With r2SCAN meta-GGA, we obtain for Na2LuYS4 (R-3m) a cell volume (hexagonal axes) of 530.9 Å³ and a number of formula units Z of 3.
Calculations on Hg4BeTe5 (Imm2) with DFT-LDA yield a cell volume of 616.5 Å³, a number of formula units Z of 2 and a volume per atom of 30.82 Å³.
Calculations on K2PtH4 (I4/mmm) with PET-OMat-S (machine-learned potential) yield a cell volume of 262.1 Å³ and a number of formula units Z of 2.
Calculations on HfBC (#194) with DFT-LDA yield a cell volume (Z = 2) of 54.04 Å³.
With r2SCAN+rVV10, we obtain for SrLaPd2Sb2 (#194) a cell volume of 313.1 Å³, a number of atoms in the cell of 12 and a volume per atom of 26.09 Å³.
Calculations on Hg2S (#152) with HSE06+D3 yield a cell volume (9 atoms) of 219.9 Å³.
With DFT-LDA, we obtain for V4GeSiN2 (#187) a cell volume of 87.99 Å³ and a number of formula units Z of 1.
With r2SCAN meta-GGA, we obtain for CoPdGe (P-62m) a cell volume (Z = 3) of 123.3 Å³ and a volume per atom of 13.70 Å³.
Calculations on YIn2Sc3O6 (#12) with MACE-MPA-0 (machine-learned potential) yield a cell volume of 395.0 Å³, a number of atoms in the cell of 24 and a volume per atom of 16.46 Å³.
With r2SCAN meta-GGA, we obtain for Au3Ti6N4 (#156) a cell volume (Z = 1) of 162.8 Å³ and a volume per atom of 12.52 Å³.
Calculations on LaYGeI2 (#160) with SevenNet-0+D3(BJ) (machine-learned potential) yield a cell volume (hexagonal axes, 15 atoms) of 526.0 Å³ and a volume per atom of 35.07 Å³.
With r2SCAN meta-GGA, we obtain for BaCl3 (#11) a cell volume of 255.0 Å³, a number of formula units Z of 2 and a volume per atom of 31.87 Å³.
Calculations on Ba5BiPO2 (Cm) with r2SCAN meta-GGA yield a cell volume (18 atoms) of 586.1 Å³.
Calculations on ordered Hf0.5Ti0.5O2 (#7) with MACE-MPA-0 (machine-learned potential) yield a cell volume (12 atoms) of 131.4 Å³ and a volume per atom of 10.95 Å³.
With r2SCAN+rVV10, we obtain for Si8B2As4O25 (#146) a cell volume (hexagonal axes) of 1688 Å³, a number of formula units Z of 3 and a volume per atom of 14.43 Å³.
Calculations on BaSrGdBiO6 (#2) with r2SCAN+rVV10 yield a cell volume of 310.4 Å³ and a number of atoms in the cell of 20.
With AM05, we obtain for Pb2FeBiO6 (#225) (remark: doubtful) a cell volume of 538.3 Å³ and a number of formula units Z of 4.
With r2SCAN meta-GGA, we obtain for LiCuIn2Se4 (#82) a cell volume (16 atoms) of 405.4 Å³ and a volume per atom of 25.34 Å³.
With r2SCAN meta-GGA, we obtain for U2BN (#63) a cell volume (Z = 4) of 238.7 Å³ and a volume per atom of 14.92 Å³.
With HSE06 hybrid DFT, we obtain for wurtzite InAs (#186) a cell volume (4 atoms) of 114.0 Å³.
With r2SCAN meta-GGA, we obtain for Na4Co3O8 (#1) a cell volume of 210.4 Å³ and a number of formula units Z of 1.
Calculations on jacobsite (MnFe2O4) with revPBE yield a cell volume (56 atoms) of 620.5 Å³.
Calculations on ordered Sr0.5Ca0.5O (#141) with MACE-MPA-0 (machine-learned potential) yield a cell volume of 253.8 Å³ and a number of atoms in the cell of 16.
Calculations on Eu3B8O16 (#2) with r2SCAN meta-GGA yield a cell volume (27 atoms) of 251.6 Å³.